Calculated properties

PRh5Sn [P4/mmm] was studied in r2SCAN, where its average Rh Bader charge equals -0.18 e, its average Sn Bader charge equals 0.92 e and its average P Bader charge equals 0.00 e.

Within r²SCAN+rVV10, PtS2(0001) (P-3m1) on top of CdTe(111)B (F-43m) is found to have a work of separation of 0.333 J/m2, a shortest nearest-neighbour distance across the interface of 2.66 Å and an interface dipole (ID) of -0.149 eV.

Within r²SCAN+rVV10, PbAu2Cl8 [I422] is found to have an energy separation ΔE to the next valence band of 0.15 eV.

Within r²SCAN with spin–orbit coupling, holes in ZrIrBi [F-43m] (remark: The undoped crystal's own electrons and holes change the coefficient by 10 μV/K or more up to 10¹⁸ per cm³ at 600 K and up to 10¹⁹ at 900 K, and the second set's often at heavier doping and lower temperature too. Those values, of which some even have their sign reversed, hang on the gap, and on giving electrons and holes the same relaxation time. HSE06 gives these bands a gap of 0.77 eV) is found to have a thermoelectric power (TEP) at 600 K with doping of 1e+18 per cubic centimetre of 375 μV K⁻¹, a thermoelectric power (TEP) at 600 K with doping of 1e+19 per cubic centimetre of 395 μV K⁻¹, a thermoelectric power (TEP) at 600 K with doping of 1e+20 per cubic centimetre of 215 μV K⁻¹ and a thermoelectric power (TEP) at 600 K with doping of 1e+21 per cubic centimetre of 108 μV K⁻¹.

BaGaLiMgS4 [I-4] was studied in r2SCAN, where its static dielectric constant equals 9.

Mg30MnNbO32 [P4/mmm] was studied in HSE06, where its maximum absolute site-projected moment within Mn spheres equals 4.21 Bohr magnetons and its maximum absolute site-projected moment within Nb spheres equals 1.44 Bohr magnetons.

Within r2SCAN, Cs3TaO2S2 [Imm2] (remark: without LO-TO splitting) is found to have a top zone-centre optical mode of 839 cm^-1.

Electrons in Cu2CdSiTeSe3 [Cm] was studied in r²SCAN with spin–orbit coupling (remark: The undoped crystal's own electrons and holes change the coefficient by 10 μV/K or more up to 10¹⁸ per cm³ at 900 K, and the second set's often at heavier doping and lower temperature too. Those values hang on the gap, and on giving electrons and holes the same relaxation time. r2SCAN usually makes a gap too narrow. HSE06 gives these bands a gap of 1.28 eV), where its highest power factor normalised by the relaxation time at room temperature equals 2.1 ×10¹⁰ W/(m K² s), its highest power factor normalised by the relaxation time at 600 K equals 8.3 ×10¹⁰ W/(m K² s) and its highest power factor normalised by the relaxation time at 900 K equals 18 ×10¹⁰ W/(m K² s).